r²SCAN predicts that ZnCo₆Sc₁₂ (space group Im-3) has a Curie temp. of 210 K, a mean-field ordering temperature of 308 K and a Curie–Weiss temperature of 308 K. r²SCAN predicts that MgBiBa₂O₆ (space group Fm-3m) has a Curie temp. of 118 K, a mean-field ordering temperature of 151 K, a Curie–Weiss temperature of 151 K and a magnon bandwidth of 651 meV. r2SCAN+U predicts that CrPb₂SrF₈ (space group P-1) has a Curie temp. of 1.6 K, a mean-field ordering temperature of 8.4 K, a Curie–Weiss temperature of 8.4 K, a magnon bandwidth of 2.2 meV, a spin stiffness D of 0.69 meV Å² and an exchange stiffness parameter of 0.01 pJ/m. r2SCAN+U predicts that Cs2VO(P2O7) (space group Pnma) has a Curie temp. of 0.47 K, a mean-field ordering temperature of 0.78 K, a Curie–Weiss temperature of 0.78 K, a magnon bandwidth of 0.79 meV, a spin stiffness D of 1.7 meV Å² and an exchange stiffness parameter of 0.00 pJ/m. r2SCAN+U predicts that VY₂CaO₆ (space group P1) has a Curie temp. of 1.4 K, a mean-field ordering temperature of 1.9 K, a Curie–Weiss temperature of 1.9 K, a magnon bandwidth of 1.9 meV, a spin stiffness D of 5.7 meV Å² and an exchange stiffness parameter of 0.02 pJ/m. r²SCAN predicts that BaRu2O8 (space group C2/m) has a Curie temp. of 83 K, a mean-field ordering temperature of 124 K, a Curie–Weiss temperature of 124 K and a magnon bandwidth of 106 meV. r²SCAN predicts that paramontroseite vanadium dioxide has a Curie temp. of 618 K, a mean-field ordering temperature of 910 K, a Curie–Weiss temperature of 910 K and a magnon bandwidth of 695 meV. In the lab, VO2 (rutile, P42/mnm) shows a Curie-Weiss temperature of -720 K (magnetic susceptibility). r²SCAN predicts that FeCrVNb (space group F-43m) has a Curie temp. of 1290 K, a mean-field ordering temperature of 1860 K, a Curie–Weiss temperature of -1960 K and a magnon bandwidth of 816 meV. r²SCAN predicts that IrCrGdO₆ (space group P-31c) has a Curie temp. of 232 K. r²SCAN gives Co₂La₈N (space group C2/m) a Curie temp. of 102 K, a mean-field ordering temperature of 128 K, a Curie–Weiss temperature of 61 K and a magnon bandwidth of 421 meV. r²SCAN gives CuFeCrO4 (space group P4122) a Curie temp. of 343 K, a mean-field ordering temperature of 513 K, a Curie–Weiss temperature of -498 K, a magnon bandwidth of 154 meV, a spin stiffness D of 892 meV Å² and an exchange stiffness parameter of 4.9 pJ/m. r2SCAN+U gives CaNiTi2O6 (space group C2/c) a Curie temp. of 6.2 K, a mean-field ordering temperature of 23 K, a Curie–Weiss temperature of 23 K, a magnon bandwidth of 12 meV, a spin stiffness D of 5.4 meV Å² and an exchange stiffness parameter of 0.04 pJ/m. r2SCAN+U+rVV10 predicts that VMnCl₆ (space group P1) has a Curie temp. of 48 K, a mean-field ordering temperature of 150 K, a Curie–Weiss temperature of 120 K, a magnon bandwidth of 65 meV, a spin stiffness D of 26 meV Å² and an exchange stiffness parameter of 0.33 pJ/m. r²SCAN predicts that LuNi2O4 (space group Fd-3m) has a Curie temp. of 214 K, a mean-field ordering temperature of 264 K, a Curie–Weiss temperature of 264 K and a magnon bandwidth of 131 meV. r²SCAN predicts that Ir₂CaSr₃O₉ (space group P2₁/c) has a Curie temp. of 242 K, a mean-field ordering temperature of 588 K, a Curie–Weiss temperature of 588 K and a magnon bandwidth of 304 meV. r²SCAN gives cesium sodium hexacyanoferrate(III) (space group P2₁/c) a Curie temp. of 0.86 K, a mean-field ordering temperature of 1.1 K, a Curie–Weiss temperature of 1.1 K, a magnon bandwidth of 0.84 meV, a spin stiffness D of 5.4 meV Å² and an exchange stiffness parameter of 0.01 pJ/m. r2SCAN+U gives V₄CrFeO₁₂ (space group C2) a Curie temp. of 114 K, a mean-field ordering temperature of 182 K, a Curie–Weiss temperature of -19 K and a magnon bandwidth of 113 meV. r²SCAN gives RuNiBaP₂ (space group I-4m2) a Curie temp. of 73 K, a mean-field ordering temperature of 102 K, a Curie–Weiss temperature of 102 K and a magnon bandwidth of 311 meV. r2SCAN+U gives V₂CrRbO₇ (space group P2/c) a Curie temp. of 12 K, a mean-field ordering temperature of 25 K, a Curie–Weiss temperature of 25 K and a magnon bandwidth of 7.1 meV. r2SCAN+U gives Rh₂ZnCuLa₄O₁₂ (space group P-1) a Curie temp. of 56 K, a mean-field ordering temperature of 82 K, a Curie–Weiss temperature of 77 K, a magnon bandwidth of 86 meV, a spin stiffness D of 130 meV Å² and an exchange stiffness parameter of 0.63 pJ/m. r2SCAN+U predicts that Eu₂CN₂Br₂ (space group C2/m) has a Curie temp. of 9.1 K, a mean-field ordering temperature of 12 K, a Curie–Weiss temperature of 12 K and a magnon bandwidth of 1.3 meV. r²SCAN gives Sc3Zn (space group Imma) a Curie temp. of 58 K, a mean-field ordering temperature of 83 K, a Curie–Weiss temperature of 83 K and a magnon bandwidth of 251 meV. r2SCAN+U gives WInMg₂O₆ (space group P1) a Curie temp. of 8.3 K, a mean-field ordering temperature of 11 K, a Curie–Weiss temperature of 11 K, a magnon bandwidth of 8.6 meV, a spin stiffness D of 24 meV Å² and an exchange stiffness parameter of 0.09 pJ/m. r²SCAN predicts that Rb2CaZn3F12 (space group R-3m) has a Curie temp. of 170 K, a mean-field ordering temperature of 352 K, a Curie–Weiss temperature of 228 K and a magnon bandwidth of 1910 meV. r²SCAN predicts that Ni₂AgO₄ (space group R-3m) has a Curie temp. of 208 K, a mean-field ordering temperature of 238 K, a Curie–Weiss temperature of 238 K and a magnon bandwidth of 269 meV. r²SCAN gives CoTaAs (space group Pnma) a Curie temp. of 302 K, a mean-field ordering temperature of 422 K, a Curie–Weiss temperature of 422 K and a magnon bandwidth of 461 meV. r²SCAN predicts that quadruple perovskite V₄Cu₃AgO₁₂ has a Curie temp. of 294 K, a mean-field ordering temperature of 362 K and a Curie–Weiss temperature of 362 K. r2SCAN+U gives V₄O₉ (space group Cmmm) a Curie temp. of 19 K, a mean-field ordering temperature of 32 K, a Curie–Weiss temperature of 32 K, a magnon bandwidth of 27 meV, a spin stiffness D of 27 meV Å² and an exchange stiffness parameter of 0.13 pJ/m. r²SCAN gives BiGaY₄ (space group C2/c) a Curie temp. of 283 K, a mean-field ordering temperature of 477 K, a Curie–Weiss temperature of 477 K and a magnon bandwidth of 667 meV. r2SCAN+U predicts that NiAg₃F₆ (space group P2₁/c) has a Curie temp. of 138 K, a mean-field ordering temperature of 269 K, a Curie–Weiss temperature of -223 K, a magnon bandwidth of 140 meV, a spin stiffness D of 321 meV Å² and an exchange stiffness parameter of 0.96 pJ/m. r2SCAN+U+rVV10 gives VPbTlBr₆ (space group P312) a Curie temp. of 4.7 K, a mean-field ordering temperature of 9.8 K, a Curie–Weiss temperature of 9.8 K and a magnon bandwidth of 3.8 meV.